Simulation summary

Compound & Space group & Method & Result \\
\hline
ScNbGe & P4/nmm & r2SCAN & cell volume V 114.1 Å³; number of atoms in the cell 6; volume per atom 19.02 Å³ \\
F4INb2 & Im-3m & r²SCAN+rVV10 & cell volume V 906.8 Å³; number of formula units Z 6 \\
BrCs2F & R-3m & PET-MAD-S 1.6 (machine-learned potential) & cell volume V (hexagonal axes) 432.9 Å³; number of formula units Z 3 \\
B4CuNi3Pr2 & C222 & PET-OMat-S (machine-learned potential) & cell volume V 265.0 Å³; number of atoms in the cell 20 \\
AuIn3Sr4 & Pmm2 & r²SCAN+rVV10 & cell volume V 266.8 Å³; number of formula units Z 1 \\
CS2O3F2 & P3121 & r²SCAN+D4 & cell volume V 328.8 Å³; number of formula units Z 3 \\
Pb4Se3Te2Zn & Cm & r2SCAN & cell volume V 610.7 Å³; number of atoms in the cell 20 \\
BiGeTe3 & P-31m & rev-vdW-DF2 & cell volume V (Z = 2) 339.7 Å³; volume per atom 33.97 Å³ \\
lanthanum silver oxysulfide & Cmme & r2SCAN & cell volume V (16 atoms) 315.5 Å³ \\
MoOS & P4/nmm & PBE+D3(BJ) & cell volume V 80.78 Å³; number of formula units Z 2; volume per atom 13.46 Å³ \\
Y4PtIn3 & P4/mmm & PBEsol & cell volume V 194.5 Å³; number of formula units Z 1 \\
HgMg2Te6Zn3 & P3m1 & HSE06 & cell volume V (12 atoms) 379.1 Å³; volume per atom 31.59 Å³ \\
HfVSi8C10 & Cm & PET-OMat-S (machine-learned potential) & cell volume V 445.0 Å³; number of formula units Z 2; volume per atom 11.12 Å³ \\
AgCu6Rh & Pmm2 & HSE06 & cell volume V 104.1 Å³; number of formula units Z 1; volume per atom 13.01 Å³ \\
BiGeSbTe4 & R3m & rev-vdW-DF2 & cell volume V (hexagonal axes) 668.5 Å³; number of atoms in the cell 21 \\
dilithium cuprate & C2/m & r2SCAN & cell volume V (10 atoms) 91.90 Å³ \\
Ca2MgWO6 & Fm-3m & r2SCAN & cell volume V (40 atoms) 473.5 Å³ \\
GeLi4Zn3 & P-4m2 & PBEsol & cell volume V 110.8 Å³; number of atoms in the cell 8 \\
SbO(PO4) & C2/c & r2SCAN & cell volume V 348.9 Å³; number of formula units Z 4 \\
WC-type niobium mononitride & P-6m2 & LDA & cell volume V 20.96 Å³; number of atoms in the cell 2 \\
Co4Pd3Ru & Cm & PET-OMat-S (machine-learned potential) & cell volume V (16 atoms) 208.8 Å³ \\
CoHfInTi & P4mm & r2SCAN & cell volume V 69.84 Å³; number of formula units Z 1 \\
Mo4Nb3Ta & P4/mmm & MACE-MPA-0 (machine-learned potential) & cell volume V 135.3 Å³; number of formula units Z 1 \\
O6Ra2SbSc & Fm-3m & PET-MAD-S 1.6 (machine-learned potential) & cell volume V (Z = 4) 585.8 Å³; volume per atom 14.65 Å³ \\
AlNO2Zn2 & Cmc2_1 & PBEsol & cell volume V 270.2 Å³; number of atoms in the cell 24 \\
Ga2N4SnZn & Pmm2 & PBEsol & cell volume V (8 atoms) 99.44 Å³; volume per atom 12.43 Å³ \\
C2HfSi & P6_3mc & PBEsol & cell volume V 103.5 Å³; number of atoms in the cell 8; volume per atom 12.94 Å³ \\
SiTeY2 & I4_1/amd & r2SCAN & cell volume V (16 atoms) 440.6 Å³ \\
Mg2O12Sb3Ta & Cmm2 & r2SCAN & cell volume V (Z = 2) 406.4 Å³ \\
silver bismuth ditelluride & R-3m & PBEsol & cell volume V (hexagonal axes) 337.6 Å³; number of formula units Z 3 \\
CaNi2Y & P4/mmm & PET-OMat-S (machine-learned potential) & cell volume V (4 atoms) 79.54 Å³; volume per atom 19.89 Å³ \\
lead(II) selenide & P6_3/mmc & PBEsol & cell volume V 115.1 Å³; number of formula units Z 2 \\